Simulation summary

InSSb3SeTe4 (Pm, No. 6) by HLE17 -> electron effective mass m* 0.46 m0